NbVMo in I4mm, no. 107 / DFT-r2SCAN / unit cell volume 93.36 Å³ / number of atoms in the cell 6
Lu2AuCu in Pmc21 / DFT-r2SCAN / unit cell volume (8 atoms) 169.4 Å³ / volume per atom 21.18 Å³